Simulation summary

beta-LiAlH₄
functional: PBEsol+D3(BJ)
unit cell volume: 189.9 Å³
number of atoms in the cell: 24

GdScO3 in Pnma
functional: BEEF-vdW
unit cell volume (20 atoms): 258.2 Å³
volume per atom: 12.91 Å³

intermetallic ZnTi in #187
functional: MACE-MPA-0 (machine-learned potential)
unit cell volume (Z = 3): 97.72 Å³

MgSiNi₃ in #221
functional: SevenNet-l3i5 (machine-learned potential)
unit cell volume (Z = 1): 70.63 Å³

Co3RhAl4 in Im-3m
functional: r2SCAN meta-GGA
unit cell volume: 189.0 Å³
number of atoms in the cell: 16

intermetallic Ir₂Cu₂Pt in #12
functional: HSE03
unit cell volume (10 atoms): 136.0 Å³

Sr₂MnSeO₆ in #87
functional: DFT (PBEsol)
remark: not the ground state
unit cell volume: 233.1 Å³
number of atoms in the cell: 20
volume per atom: 11.66 Å³

LiHgSi12 in P6/mmm
functional: GFN1-xTB (tight binding)
unit cell volume: 443.5 Å³
number of atoms in the cell: 14

Sc2PdZn in P4/mmm
functional: BEEF-vdW
unit cell volume (4 atoms): 74.70 Å³
volume per atom: 18.68 Å³

Ta₂Mo₂O₁₁ (tantalum molybdenum oxide) in #12
functional: r2SCAN+rVV10
unit cell volume (30 atoms): 388.5 Å³

intermetallic YPt₂CuGa in #119
functional: r2SCAN meta-GGA
unit cell volume (10 atoms): 177.6 Å³

alpha-quartz SiO₂
functional: MACE-MPA-0 (machine-learned potential)
unit cell volume (9 atoms): 120.3 Å³
volume per atom: 13.37 Å³

CaCu₂BS₄ in #121
functional: r2SCAN meta-GGA
unit cell volume: 266.6 Å³
number of formula units Z: 2

intermetallic NbWMo₄ in #65
functional: DFT (PBEsol)
unit cell volume (12 atoms): 188.3 Å³

spinel LiTi₂O₄ in #227
functional: rVV10
unit cell volume: 604.8 Å³
number of atoms in the cell: 56

Hf₂TeSeS₈ in #2
functional: optB88-vdW
unit cell volume (12 atoms): 275.4 Å³
volume per atom: 22.95 Å³

1T-TiTe2 in P-3m1
functional: r2SCAN+rVV10
unit cell volume (Z = 1): 82.19 Å³
volume per atom: 27.40 Å³

CuMnTeO6 in Pc
functional: r2SCAN+U
unit cell volume: 186.3 Å³
number of formula units Z: 2

Tl₂AgAuCl₄ (thallium silver gold chloride) in #132
functional: r2SCAN+rVV10
unit cell volume: 410.2 Å³
number of formula units Z: 2

Ce₂SiCl₂ in #166
functional: r2SCAN+rVV10
unit cell volume (hexagonal axes): 442.0 Å³
number of formula units Z: 3
volume per atom: 29.47 Å³

RbNaF₂ (rubidium sodium fluoride) in #123
functional: PET-MAD-S 1.6 (machine-learned potential)
unit cell volume: 74.35 Å³
number of formula units Z: 1

PrRe₂Si₂ (praseodymium rhenium silicide) in #74
functional: r2SCAN meta-GGA
unit cell volume (Z = 4): 364.0 Å³

BaBiO₂Cl in #63
functional: DFT-LDA
unit cell volume (Z = 4): 408.5 Å³
volume per atom: 20.42 Å³

BaSrCo₄O₈ (barium strontium cobalt oxide) in #162
functional: DFT (PBEsol)
remark: not the ground state; doubtful
unit cell volume (14 atoms): 190.8 Å³

ZrTaTi₂Si₄ (zirconium tantalum titanium silicide) in #65
functional: DFT (PBEsol)
unit cell volume (16 atoms): 246.3 Å³

La6GeTe7 in R3
functional: r2SCAN+rVV10
unit cell volume (hexagonal axes): 1331 Å³
number of atoms in the cell: 42
volume per atom: 31.70 Å³

intermetallic SrCaSn in #62
functional: DFT-LDA
unit cell volume (12 atoms): 388.8 Å³

La₂GeBr₂ in #12
functional: r2SCAN+D3(BJ)
unit cell volume (10 atoms): 334.3 Å³

ZrPd₇As₂ (zirconium palladium arsenide) in #139
functional: r2SCAN meta-GGA
unit cell volume: 330.2 Å³
number of formula units Z: 2
volume per atom: 16.51 Å³

intermetallic Mg₃Co₂ in #127
functional: r2SCAN meta-GGA
unit cell volume (Z = 2): 167.7 Å³
volume per atom: 16.77 Å³

NaLaTi₂O₆ (sodium lanthanum titanium oxide) in #225
functional: r2SCAN meta-GGA
unit cell volume: 465.5 Å³
number of formula units Z: 4

intermetallic CuIn in #123
functional: SevenNet-0 (machine-learned potential)
remark: doubtful: it relaxed to a cell whose proportions differ from the given one's by over 8%
unit cell volume: 35.39 Å³
number of atoms in the cell: 2